Computed values

1. Si0.79Zr0.21OxNy glass (N/(N+O) = 0.56): r2SCAN+rVV10 (remark: a learned potential made the glass) density ρ 3.461 g/cm3, modulus of elasticity 160.055 GPa, average cation coordination 4.370, mean bond distance 1.830 angstrom, formation energy E_f -1.962 eV per atom
2. NaBa4Ru3O12 (space group P63mc), at 300 K: DFT-r2SCAN κ_L,a 2.2 W m-1 K-1, lattice thermal conductivity along [010] 2.2 W m-1 K-1, κ_L,c 1.4 W m-1 K-1
3. orthorhombic TaWSi (space group No. 62): DFT-r2SCAN density of states at the Fermi energy 0.53 per eV per atom
4. hexagonal PbS (space group No. 186): r2SCAN+rVV10 electron effective mass m* 0.20 mₑ [experiment: PbS (Fm-3m): electron mass = 0.1 m_e]
5. delafossite LuAgO2, temperature: 295: DFT-r2SCAN LTC in the direction of easiest heat flow at 295 K from the phonon Boltzmann equation at the r2SCAN level 13.54 W m-1 K-1, isotope-pure κ_ph at T = 295 K, averaged over directions (BTE, r2SCAN) 12.61 W m-1 K-1, four-phonon scattering rate of heat-carrying phonons normalized to their total rate at 295 K (Boltzmann equation, r2SCAN functional) 25.4 %, cutoff MFP giving half of the total lattice thermal conductivity at 295 K by the BTE with the r2SCAN meta-GGA 53.0 nm, κ_L along a at 295 K (BTE, r2SCAN) 12.08 W m-1 K-1, component of the lattice thermal conductivity tensor along b at 295 K (DFT-r2SCAN, BTE) 12.08 W m-1 K-1
6. monoclinic LiPr2(CN2)2F3 (space group No. 15): DFT-r2SCAN average Bader charge of Li 0.92 e, average Bader charge of Pr 2.32 e, average Bader charge of C 1.74 e, average Bader charge of N -1.63 e, average Bader charge of F -0.84 e
7. chalcopyrite ZnSnP2 (space group No. 122): DFT-r2SCAN avg. Bader vol. (Zn) 14.8 Å³, avg. Bader vol. (Sn) 21.9 Å³, avg. Bader vol. (P) 26.9 Å³
8. Hf4MoIr3 (space group I4/mmm): PBEsol+DMFT largest screened d-shell local moment in the paramagnetic phase 0.000 μ_B, largest instantaneous d-electron local moment 1.624 μ_B, effective mass enhancement 1.009